Al2Cu2SSe3 (space group C2, monoclinic), H_i
functional: r2SCAN with HSE06 band edges
(+/-) charge transition level above the VBM: 0.98 eV
(+/-) charge transition level below the CBM: 1.48 eV

NiSe2Te2 (space group C2/m, monoclinic)
functional: r2SCAN+rVV10
EFG V_zz (Ni): 1.74 ×10²¹ V/m²
asymmetry parameter η of the Ni EFG tensor: 0.35
Ni quadrupolar coupling magnitude: 6.82 MHz
maximum nickel nuclear quadrupole resonance (NQR) frequency: 3.48 MHz
EFG V_zz (Te): 43.0 ×10²¹ V/m²
asymmetry parameter η of the Te EFG tensor: 0.51

C18H14O2N4 (space group C2/c)
functional: HSE
theoretical VBM–CBM gap: 3.82 eV

4H-SiC (space group P63mc), interstitial Ti, in the growth that favours it most
functional: r2SCAN with HSE06 band edges
formation energy in the -2 charge state with the Fermi level at the valence band maximum: 15.93 eV

CuInLa2Se4 (space group Cmcm, orthorhombic)
functional: r2SCAN+rVV10
mean atomic volume: 28.1 Å3/atom

Ba3O9RuTiZr (space group Amm2, orthorhombic)
functional: GGA-PBEsol
mean atomic volume: 13.2 Å3/atom

Cl2InLi (space group Ima2, orthorhombic)
functional: r2SCAN+rVV10
energy above the ground-state hull: 34 meV/atom
cohesive energy per atom: 3.26 eV/atom
D_calc: 3.19 g/cm3

ordered AuTe0.5S0.5 (space group Cmc2_1, orthorhombic)
functional: GGA-PBEsol
near-Fermi-level density of states (DOS, window half-width ≈ 0.2 eV): 0.264 states/eV per atom

CuPbTb (space group P6_3mc, hexagonal)
functional: r²SCAN
ε″ (interband, 3 eV): 13
ε″ (interband, 5 eV): 9.6

BBiO12S3 (space group C2/c, monoclinic)
functional: r²SCAN
theoretical VBM–CBM gap: 5.11 eV

Pt5In (space group C2/m)
functional: r²SCAN
ε′(633 nm): -14
ε″(633 nm): 20

Ba2GaHO14P4 (space group P-1, triclinic)
functional: r²SCAN
valence-band hole effective mass at an angle of 14° to the reciprocal axis a*: 2.9 m_e
hole mass 9° off [1−11]: 5.3 m_e
hole mass 7° off [011]: 18 m_e

ordered Ta2.5Nb0.5C2 (space group P4/m, tetragonal), at 1.5 GPa
functional: r²SCAN
min. optical phonon freq. at Γ (imag. as negative): 76.32 cm^-1

half-Heusler HfCoBi (space group F-43m)
functional: r2SCAN+rVV10
B_0: 141 GPa

bismuth uranate (space group Immm, orthorhombic), (101) face
functional: r²SCAN
remark: perhaps lowered by a distortion
surface formation energy: 0.44 J/m2

Co2NiRb2S4 (space group Fmmm, orthorhombic)
functional: r²SCAN
m_e* along b: 5.0 m_e
conduction-band effective mass along a: 5.4 m_e
effective electron mass in the c direction: 17 m_e